r²SCAN+rVV10 gives C12H14N2 (P21, No. 4) a C44 of 10.2 GPa, a C55 of 3.8 GPa, a C66 of 7.8 GPa, a C15 of 1.7 GPa, a C25 of -0.9 GPa and a C35 of -2.2 GPa.
r2SCAN meta-GGA predicts that CaLa2TiO6 (P21/c, No. 14) has a C44 of 81.0 GPa, a C55 of 70.3 GPa, a C66 of 75.2 GPa, a C15 of 0.4 GPa, a C25 of 15.5 GPa and a C35 of -20.5 GPa.
r2SCAN meta-GGA gives Sc4Se2S (Cmmm) a C44 of 31.3 GPa, a C55 of 73.4 GPa and a C66 of 31.0 GPa.
r2SCAN meta-GGA predicts that Sr2MgAg3As4 (P-4m2, No. 115) has a C11 of 99.1 GPa, a C12 of 42.0 GPa, a C13 of 47.5 GPa, a C33 of 111 GPa, a C44 of 25.4 GPa and a C66 of 16.4 GPa.
r²SCAN+rVV10 gives ScPSe2S2 (P-1, No. 2) a C45 of 1.3 GPa, a C46 of -0.5 GPa and a C56 of 1.8 GPa.
r²SCAN+rVV10 gives TiV2Te6 (P-1) a C45 of -3.5 GPa, a C46 of -1.5 GPa and a C56 of 0.8 GPa.
r²SCAN+rVV10 gives ReO3F (P2/c) a C11 of 78.5 GPa, a C12 of 12.4 GPa, a C13 of 11.6 GPa, a C22 of 31.4 GPa, a C23 of 9.1 GPa and a C33 of 31.2 GPa.
r2SCAN meta-GGA predicts that Ca8MgPd2 (C2/m, No. 12) (remark: elastically unstable) has a C44 of 7.4 GPa, a C55 of 15.5 GPa, a C66 of -2.0 GPa, a C15 of -2.0 GPa, a C25 of -5.2 GPa and a C35 of 2.4 GPa.